Within r2SCAN meta-GGA, Dy₃Sc₂S₇ (space group C2/m) is found to have an elastic constant C11 of 139 GPa, an elastic constant C12 of 56.5 GPa, an elastic constant C13 of 62.5 GPa, an elastic constant C22 of 175 GPa, an elastic constant C23 of 50.8 GPa and an elastic constant C33 of 141 GPa.

The v_Ga-Mg_Ga complex in wurtzite GaN was studied in HSE06 hybrid DFT (remark: Mg_Ga–v_Ga(+2) can rearrange into a lower defect; the host may rearrange around Mg_Ga–v_Ga(+2); Mg_Ga–v_Ga can rearrange into a lower defect), where its binding energy of the complex for Fermi energy at the valence band edge (positive = bound) equals 1.93 eV.

BaAu₂GaAl (space group P4/nmm) was studied in r2SCAN meta-GGA, where its size of the Ga NMR quadrupolar coupling C_Q equals 9.11 MHz, its highest nuclear quadrupole resonance frequency of gallium equals 4.56 MHz, its EFG V_zz (Al) equals -0.58 ×10²¹ V/m², its Al quadrupolar asymmetry parameter η_Q equals 0.00, its size of the Al NMR quadrupolar coupling C_Q equals 2.05 MHz and its highest nuclear quadrupole resonance frequency of aluminum equals 0.615 MHz.

Rb₂ZnGeSe₄ (space group P4/nbm) was studied in WC (remark: doubtful: it includes the strain energy of another functional's geometry), where its E_f equals -0.77 eV/atom.